First-principles data

W9TeO30 in #51 by DFT-HSE06 -> cell volume V 1096 Å³, number of formula units Z 2